First-principles data

1. Mo3WS12 (P4): r²SCAN+rVV10 (remark: doubtful: it includes the strain energy of another functional's geometry) formation energy -0.5 eV/atom
2. Ta2TiSiC4 (P3m1), Sc substituting for Ta (site 1 of 2), 1 in 8: r2SCAN meta-GGA substitution energy -1.0 eV
3. AmBr2 (P21/c): DFT (PBEsol) (remark: doubtful) hole mass (harmonic mean over directions) 2.759 m_e
4. Ga₄As₃P (P4̄3m): r2SCAN meta-GGA rms displacement along one axis at 0 K (Ga) 0.042 Å, rms displacement along one axis at 0 K (As) 0.039 Å, rms displacement along one axis at 0 K (P) 0.047 Å